{"compound": "BaSnCuSe3", "space_group": "P21/m", "system": "-1% biaxial strain in the (010) plane", "method": "HSE06", "density of states within about 0.4 eV of the Fermi energy [states/eV per atom]": 0.318}
{"compound": "AgSn2Bi", "space_group": "P21/m", "system": "In substituting for Sn, 1 in 12", "method": "HSE06", "density of states within about 0.4 eV of the Fermi energy [states/eV per atom]": 0.407}
{"compound": "hexagonal VW3S2Se6", "space_group": "P-6m2, #187", "method": "rev-vdW-DF2", "density of states within about 0.4 eV of the Fermi energy [states/eV per atom]": 0.146, "spin polarisation in the vicinity of the Fermi level [%]": -6.75, "highest spin magnetic moment among all atomic sites [μ_B]": 0.816}
{"compound": "tetragonal NbV3Ni4", "space_group": "I4mm, #107", "method": "PBEsol", "density of states within about 0.4 eV of the Fermi energy [states/eV per atom]": 0.915, "Voigt–Reuss–Hill shear modulus [GPa]": 54.04, "Hill-averaged Young's modulus [GPa]": 149.8, "highest phonon frequency at q = 0 for the cell used in the calculation [1/cm]": 299.8, "formation energy referenced to the P4/nmm phases of NbNi and VNi [meV atom⁻¹]": 24.24, "Hill-averaged Poisson ratio": 0.386}
{"compound": "monoclinic Hf2ZrTi3N6", "space_group": "C2/m, #12", "method": "PBEsol", "remark": "doubtful: it relaxed to a cell whose proportions differ from the given one's by over 8%", "density of states within about 0.4 eV of the Fermi energy [states/eV per atom]": 0.381, "Voigt–Reuss–Hill shear modulus [GPa]": 174.9, "Hill-averaged Young's modulus [GPa]": 434.0, "highest phonon frequency at q = 0 for the cell used in the calculation [1/cm]": 560.5, "formation energy referenced to the R-3m phases of HfTiN2 and ZrTiN2 [meV atom⁻¹]": -0.279, "Hill-averaged Poisson ratio": 0.240}
{"compound": "hexagonal TiMo2TaS8", "space_group": "P-6m2, #187", "method": "TPSS", "density of states within about 0.4 eV of the Fermi energy [states/eV per atom]": 0.306}
{"compound": "tetragonal Sr2Cu3Se2O2", "space_group": "I4/mmm, #139", "system": "neutral Se vacancy defect, 36 atoms per supercell", "method": "r2SCAN", "remark": "doubtful: a missing or small moment may come from starting with too little spin, or none", "density of states within about 0.4 eV of the Fermi energy [states/eV per atom]": 0.295}
{"compound": "trigonal strontium disilicide", "space_group": "P-3m1, #164", "method": "r2SCAN", "density of states within about 0.4 eV of the Fermi energy [states/eV per atom]": 0.187, "Voigt–Reuss–Hill shear modulus [GPa]": 39.07, "Hill-averaged Young's modulus [GPa]": 96.38, "C11 [GPa]": 137.9, "C12 [GPa]": 46.88, "C13 [GPa]": 31.30}
{"compound": "rhombohedral Ag7Cu2", "space_group": "R-3, #148", "system": "Cd substituting for Cu, site fraction 1/8", "method": "r2SCAN", "remark": "doubtful", "density of states within about 0.4 eV of the Fermi energy [states/eV per atom]": 0.235}
{"compound": "cubic TiNb15", "space_group": "Pm-3m, #221", "system": "neutral Nb vacancy defect (site 4 of 4), 32 atoms per supercell", "method": "rMS-RPBEl", "density of states within about 0.4 eV of the Fermi energy [states/eV per atom]": 1.312}
{"compound": "Ta4VN5", "space_group": "P-6m2", "system": "neutral O interstitial, 40-atom cell", "method": "r2SCAN", "density of states within about 0.4 eV of the Fermi energy [states/eV per atom]": 0.102}
{"compound": "orthorhombic TaIr5", "space_group": "Cmmm, #65", "system": "neutral Ta vacancy defect, 36 atoms per supercell", "method": "HSE06", "density of states within about 0.4 eV of the Fermi energy [states/eV per atom]": 0.547}